- Na₄BrCl₃ in Pm-3m: HSE (remark: doubtful: it includes the strain energy of another functional's geometry) energy of mixing ΔE_mix (reference states: NaBr and NaCl, both in space group Fm-3m) 9.110 meV atom⁻¹